- Yb$_4$ZrN$_4$ in P2/m, monoclinic, (001) surface plane: r2SCAN surface formation energy 1.62 J m-2
- Nd$_2$SnTe in I4$_1$/amd, tetragonal, (101) surface plane: r2SCAN surface formation energy 0.74 J m-2
- Mg$_2$SnGeN$_4$ in Pc, monoclinic, (010) surface plane: r2SCAN surface formation energy 1.77 J m-2
- Fe$_6$RhSi in P4/mmm, tetragonal, (312) surface plane: r2SCAN surface formation energy 2.36 J m-2
- Pd8CuAu2 in C2/m, (51-1) surface: r2SCAN surface formation energy 1.41 J m-2
- antiperovskite Co$_3$CuN, (111) surface plane: r2SCAN surface formation energy 1.99 J m-2
- Hf3ZrC2Sn2 in P3m1, (11-20) surface, 6.6 Å film: PET-MAD-S 1.6 (machine-learned potential) surface formation energy 2.18 J m-2
- Zr$_6$CuAs$_2$ in P-62m, hexagonal, (10-10) surface plane, slab thickness = 19.2 Å: PET-OMAD-S (machine-learned potential) surface formation energy 1.68 J m-2
- Sc2Si3 in Fdd2, (101) surface: r2SCAN surface formation energy 1.27 J m-2
- AuCu$_5$Sn$_6$ in R-3, rhombohedral, (11-20) surface plane, slab thickness = 7.2 Å: vdW-DF-cx (remark: doubtful: it includes the strain energy of another functional's geometry) surface formation energy 1.22 J m-2
- ScMoB$_2$ in Amm2, orthorhombic, (010) surface plane, slab thickness = 6.5 Å: PBEsol surface formation energy 3.35 J m-2
- Ni$_6$In$_2$N in Fm-3m, cubic, (111) surface plane, slab thickness = 13.0 Å: SevenNet-0 (machine-learned potential) surface formation energy 0.81 J m-2
- LiSrSb in Pnma, orthorhombic, (100) surface plane, top layer a half-occupied layer of Sr, then Li, Sb, Sb, Li, 2 Sr and Li: r2SCAN+rVV10 (remark: The ionisation energy lies outside the usual range, so it may be wrong) surface formation energy 0.83 J m-2
- Hf$_2$ZrTaFe$_8$ in P3m1, trigonal, (01-12) surface plane: r2SCAN surface formation energy 2.73 J m-2
- KTlCl$_4$ in I4$_1$/a, tetragonal, (001) surface plane, slab thickness = 11.3 Å: r2SCAN surface formation energy 0.11 J m-2
- La$_2$O$_3$ (lanthana) in Pbcn, orthorhombic, (011) surface plane: r2SCAN surface formation energy 0.96 J m-2
- Gd2TiO5 in Pnma, (110) surface: r2SCAN surface formation energy 1.01 J m-2
- Ga$_2$BiAs in I-42d, tetragonal, (102) surface plane: r2SCAN+rVV10 surface formation energy 0.65 J m-2
- Cu$_6$I$_5$Br in P3m1, trigonal, (01-12) surface plane: r2SCAN+rVV10 surface formation energy 0.20 J m-2
- AgCd$_2$GaSe$_4$ in I-42m, tetragonal, (101) surface plane: r2SCAN+rVV10 surface formation energy 0.52 J m-2
- AsTe$_3$ in Ia-3d, cubic, (211) surface plane: r2SCAN+rVV10 surface formation energy 0.28 J m-2
- ScAlO$_3$ (scandium aluminate) in P6$_3$/mmc, hexagonal, (10-12) surface plane: r2SCAN surface formation energy 1.64 J m-2
- Hg$_2$Cd$_2$ZnTe$_5$ in C2, monoclinic, (42-1) surface plane: r2SCAN+rVV10 surface formation energy 0.34 J m-2
- monoclinic vanadium(III) oxide, (001) surface plane: r2SCAN+U+rVV10 surface formation energy 1.86 J m-2